DFT results

PBEsol predicts that Al4Co (No. 87) has a cell volume V of 139.3 Å³ and a number of formula units Z of 2. PET-OMAD-S (machine-learned potential) predicts that Cd2MgTe3 (No. 44) has a unit cell volume (Z = 2) of 407.2 Å³. r2SCAN+rVV10 gives Mo a cell volume V (2 atoms) of 31.21 Å³ and a volume per atom of 15.61 Å³. r2SCAN predicts that Ag2Se3Sn (No. 36) has a volume of the unit cell of 669.8 Å³ and a number of atoms in the cell of 24. r2SCAN+U gives delafossite CuFeO2 a unit cell volume (hexagonal axes) of 137.0 Å³ and a number of atoms in the cell of 12. PET-OMat-S (machine-learned potential) predicts that CaH4Sr (No. 31) has a unit-cell volume of 161.0 Å³, a number of formula units Z of 2 and a volume per atom of 13.42 Å³. PET-OMAD-S (machine-learned potential) predicts that AuCu2Sn4 (No. 12) has a unit cell volume (14 atoms) of 286.0 Å³. r2SCAN gives InLaMgZn2 (No. 119) a unit cell volume of 224.9 Å³ and a number of formula units Z of 2. PBEsol predicts that Sc2Te3 (No. 11) has a cell volume (10 atoms) of 287.9 Å³ and a volume per atom of 28.79 Å³. BLYP predicts that CaCu4In (No. 216) has a volume of the unit cell of 404.6 Å³ and a number of atoms in the cell of 24. r2SCAN gives Al9Ru5Y2 (No. 139) a cell volume V of 503.4 Å³ and a number of formula units Z of 2. r2SCAN gives Si2O3F2 (P6mm) a conventional cell volume (Z = 1) of 116.2 Å³. r2SCAN gives Cu2Se2SiTe2Zn (No. 1) a cell volume V of 380.5 Å³ and a number of formula units Z of 2. PBEsol gives N3NbTaTi (No. 189) a volume of the conventional unit cell (Z = 2) of 130.3 Å³. HSE06 gives SrNi2Si2 (I4/mmm) a conventional cell volume (Z = 2) of 166.8 Å³ and a volume per atom of 16.68 Å³. PET-OMAD-S (machine-learned potential) predicts that CCdN2 (No. 166) has a volume of the unit cell (hexagonal axes, 12 atoms) of 156.6 Å³. MACE-MPA-0 (machine-learned potential) predicts that CMo3NTa (No. 44) has a volume of the conventional unit cell (Z = 2) of 151.4 Å³. revTPSS predicts that body-centered cubic Au has a volume of the unit cell of 34.18 Å³, a number of atoms in the cell of 2 and a volume per atom of 17.09 Å³. PBEsol predicts that Al8Ni3Rh3Ru2 (No. 123) has a cell volume of 202.4 Å³, a number of atoms in the cell of 16 and a volume per atom of 12.65 Å³. r2SCAN+rVV10 predicts that Bi2OY2 (No. 12) has a cell volume (20 atoms) of 510.2 Å³. PBEsol gives Heusler AlCu2Zr (No. 225) a conventional cell volume of 235.0 Å³, a number of atoms in the cell of 16 and a volume per atom of 14.69 Å³. r2SCAN+D3(BJ) predicts that N (No. 71) has a cell volume (4 atoms) of 77.85 Å³. r2SCAN predicts that MgB2O4 (C2/c) has a unit cell volume of 218.4 Å³, a number of formula units Z of 4 and a volume per atom of 7.800 Å³. r2SCAN predicts that BMg3N3 (No. 176) has a volume of the conventional unit cell (14 atoms) of 141.1 Å³.